First-principles data

Task: estimate the r2SCAN+rVV10 and r2SCAN result for C6H5O3PSn (Cc) (remark: signs depend on the cell's orientation).
Answer: e11 component of the piezoelectric stress tensor 0.21 C m⁻², e12 component of the piezoelectric stress tensor 0.02 C m⁻², e13 component of the piezoelectric stress tensor 0.09 C m⁻², e15 component of the piezoelectric stress tensor -0.07 C m⁻², e24 component of the piezoelectric stress tensor -0.01 C m⁻² and e26 component of the piezoelectric stress tensor 0.04 C m⁻²

Q: What does r2SCAN give for alpha-BiB3O6 (remark: signs depend on the cell's orientation)?
A: The e14 component of the piezoelectric stress tensor is -0.13 C m⁻², the e16 component of the piezoelectric stress tensor is -0.72 C m⁻², the e21 component of the piezoelectric stress tensor is -0.84 C m⁻², the e22 component of the piezoelectric stress tensor is -0.75 C m⁻², the e23 component of the piezoelectric stress tensor is -0.51 C m⁻² and the e25 component of the piezoelectric stress tensor is 0.14 C m⁻².

Q: What does r2SCAN give for CaGeN2 (I-42d) (remark: signs depend on the cell's orientation)?
A: The e14 component of the piezoelectric stress tensor is 0.57 C m⁻² and the e36 component of the piezoelectric stress tensor is 3.32 C m⁻².

Q: What does r2SCAN give for LaTeF (P-6m2, hexagonal) (remark: signs depend on the cell's orientation)?
A: The e22 component of the piezoelectric stress tensor is -0.28 C m⁻².

Task: estimate the r2SCAN+U and HSE06 result for Li2VO(SO4)2 (I4cm, tetragonal) (remark: signs depend on the cell's orientation).
Answer: e15 component of the piezoelectric stress tensor 0.24 C m⁻², e31 component of the piezoelectric stress tensor -0.06 C m⁻² and e33 component of the piezoelectric stress tensor 0.07 C m⁻²

Q: What does r2SCAN+rVV10 and r2SCAN give for GeAsP (P2_1, monoclinic) (remark: signs depend on the cell's orientation)?
A: The e14 component of the piezoelectric stress tensor is 0.13 C m⁻², the e16 component of the piezoelectric stress tensor is 0.01 C m⁻², the e21 component of the piezoelectric stress tensor is -0.05 C m⁻², the e22 component of the piezoelectric stress tensor is -0.06 C m⁻², the e23 component of the piezoelectric stress tensor is -0.07 C m⁻² and the e25 component of the piezoelectric stress tensor is 0.15 C m⁻².

Q: What does r2SCAN give for Sc4Ti3O12 (P1, triclinic) (remark: signs depend on the cell's orientation)?
A: The e21 component of the piezoelectric stress tensor is 0.89 C m⁻², the e22 component of the piezoelectric stress tensor is 0.82 C m⁻², the e23 component of the piezoelectric stress tensor is 0.06 C m⁻², the e24 component of the piezoelectric stress tensor is -0.04 C m⁻², the e25 component of the piezoelectric stress tensor is -0.40 C m⁻² and the e26 component of the piezoelectric stress tensor is -0.97 C m⁻².

Task: estimate the r2SCAN+rVV10 and r2SCAN result for HgGeS (P3m1, trigonal) (remark: signs depend on the cell's orientation).
Answer: e15 component of the piezoelectric stress tensor 0.07 C m⁻², e22 component of the piezoelectric stress tensor -0.31 C m⁻², e31 component of the piezoelectric stress tensor -0.18 C m⁻² and e33 component of the piezoelectric stress tensor 0.44 C m⁻²

Q: What does r2SCAN+rVV10 and r2SCAN give for ordered Hg0.5Cd0.5Te (I-42d, tetragonal) (remark: signs depend on the cell's orientation)?
A: The e14 component of the piezoelectric stress tensor is 0.08 C m⁻² and the e36 component of the piezoelectric stress tensor is 0.08 C m⁻².

Q: What does r2SCAN give for CaZnOS (P6_3mc, hexagonal) (remark: signs depend on the cell's orientation)?
A: The e15 component of the piezoelectric stress tensor is 0.54 C m⁻², the e31 component of the piezoelectric stress tensor is 0.67 C m⁻² and the e33 component of the piezoelectric stress tensor is -0.40 C m⁻².

Task: estimate the r2SCAN+U and PBEsol+U result for Bi12MnO20 (C2, monoclinic) (remark: signs depend on the cell's orientation).
Answer: e34 component of the piezoelectric stress tensor 1.08 C m⁻² and e36 component of the piezoelectric stress tensor 0.05 C m⁻²

Q: What does r2SCAN give for 51R-SiC (R3m, rhombohedral) (remark: signs depend on the cell's orientation)?
A: The e15 component of the piezoelectric stress tensor is 0.02 C m⁻², the e22 component of the piezoelectric stress tensor is 0.00 C m⁻², the e31 component of the piezoelectric stress tensor is -0.01 C m⁻² and the e33 component of the piezoelectric stress tensor is 0.05 C m⁻².

Q: What does r2SCAN give for Mg2ZnO3 (Cc, monoclinic) (remark: signs depend on the cell's orientation)?
A: The e11 component of the piezoelectric stress tensor is 0.64 C m⁻², the e12 component of the piezoelectric stress tensor is -0.63 C m⁻², the e13 component of the piezoelectric stress tensor is 0.00 C m⁻², the e15 component of the piezoelectric stress tensor is 0.45 C m⁻², the e24 component of the piezoelectric stress tensor is 0.46 C m⁻² and the e26 component of the piezoelectric stress tensor is -0.63 C m⁻².

Task: estimate the r2SCAN result for Y6MgSi2S14 (P3) (remark: signs depend on the cell's orientation).
Answer: e11 component of the piezoelectric stress tensor 0.00 C m⁻², e14 component of the piezoelectric stress tensor 0.06 C m⁻², e15 component of the piezoelectric stress tensor 0.24 C m⁻², e22 component of the piezoelectric stress tensor 0.01 C m⁻², e31 component of the piezoelectric stress tensor 0.45 C m⁻² and e33 component of the piezoelectric stress tensor -1.81 C m⁻²

Q: What does r2SCAN+rVV10 and r2SCAN give for Ag2SiTe2Se (Cmc2_1, orthorhombic) (remark: signs depend on the cell's orientation)?
A: The e15 component of the piezoelectric stress tensor is -0.13 C m⁻², the e24 component of the piezoelectric stress tensor is -0.06 C m⁻², the e31 component of the piezoelectric stress tensor is -0.04 C m⁻², the e32 component of the piezoelectric stress tensor is -0.16 C m⁻² and the e33 component of the piezoelectric stress tensor is -0.19 C m⁻².

Q: What does r2SCAN give for Zr7O11N2 (P1, triclinic) (remark: signs depend on the cell's orientation)?
A: The e31 component of the piezoelectric stress tensor is 0.21 C m⁻², the e32 component of the piezoelectric stress tensor is 0.88 C m⁻², the e33 component of the piezoelectric stress tensor is 0.91 C m⁻², the e34 component of the piezoelectric stress tensor is -0.06 C m⁻², the e35 component of the piezoelectric stress tensor is -0.89 C m⁻² and the e36 component of the piezoelectric stress tensor is 0.00 C m⁻².

Task: estimate the r2SCAN and PBEsol+U result for La4VOSe6 (P63mc) (remark: signs depend on the cell's orientation).
Answer: e15 component of the piezoelectric stress tensor -0.21 C m⁻², e31 component of the piezoelectric stress tensor -0.05 C m⁻² and e33 component of the piezoelectric stress tensor -0.24 C m⁻²

Task: estimate the r2SCAN result for ZnAlBS4 (I-4, tetragonal) (remark: signs depend on the cell's orientation).
Answer: e14 component of the piezoelectric stress tensor -0.10 C m⁻², e15 component of the piezoelectric stress tensor 0.01 C m⁻², e31 component of the piezoelectric stress tensor 0.05 C m⁻² and e36 component of the piezoelectric stress tensor -0.17 C m⁻²

Task: estimate the PBEsol+U result for GeTa3(PO4)6 (R3) (remark: signs depend on the cell's orientation).
Answer: e11 component of the piezoelectric stress tensor 0.02 C m⁻², e14 component of the piezoelectric stress tensor 0.02 C m⁻², e15 component of the piezoelectric stress tensor -0.20 C m⁻², e22 component of the piezoelectric stress tensor -0.06 C m⁻², e31 component of the piezoelectric stress tensor -0.02 C m⁻² and e33 component of the piezoelectric stress tensor -0.02 C m⁻²

Task: estimate the r2SCAN+rVV10 and r2SCAN result for ZnAlSbTe (R3m, rhombohedral) (remark: signs depend on the cell's orientation).
Answer: e15 component of the piezoelectric stress tensor 0.06 C m⁻², e22 component of the piezoelectric stress tensor 0.07 C m⁻², e31 component of the piezoelectric stress tensor 0.10 C m⁻² and e33 component of the piezoelectric stress tensor -0.03 C m⁻²

Q: What does r2SCAN give for CsVO2(SeO3) (P21) (remark: signs depend on the cell's orientation)?
A: The e34 component of the piezoelectric stress tensor is 0.03 C m⁻² and the e36 component of the piezoelectric stress tensor is 0.03 C m⁻².

Q: What does r2SCAN+rVV10 and r2SCAN give for AgCd2GaTe4 (I-42m, tetragonal) (remark: signs depend on the cell's orientation)?
A: The e14 component of the piezoelectric stress tensor is -0.11 C m⁻² and the e36 component of the piezoelectric stress tensor is -0.02 C m⁻².

Q: What does r2SCAN give for Sr6Bi2O11 (P1, triclinic) (remark: signs depend on the cell's orientation)?
A: The e21 component of the piezoelectric stress tensor is 0.03 C m⁻², the e22 component of the piezoelectric stress tensor is -0.13 C m⁻², the e23 component of the piezoelectric stress tensor is 0.03 C m⁻², the e24 component of the piezoelectric stress tensor is -0.04 C m⁻², the e25 component of the piezoelectric stress tensor is -0.02 C m⁻² and the e26 component of the piezoelectric stress tensor is -0.08 C m⁻².

Q: What does r2SCAN give for GaSnIrS2 (Cm) (remark: signs depend on the cell's orientation)?
A: The e11 component of the piezoelectric stress tensor is -0.51 C m⁻², the e12 component of the piezoelectric stress tensor is -0.47 C m⁻², the e13 component of the piezoelectric stress tensor is -0.21 C m⁻², the e15 component of the piezoelectric stress tensor is -0.06 C m⁻², the e24 component of the piezoelectric stress tensor is -0.40 C m⁻² and the e26 component of the piezoelectric stress tensor is 0.15 C m⁻².